Computed values

- Mg2RhPd9 in P4/mmm: r²SCAN DOS at the Fermi level 1.03 per eV per atom
- intermetallic TiV4Mo5 in P4/mmm: r²SCAN DOS at the Fermi level 0.91 per eV per atom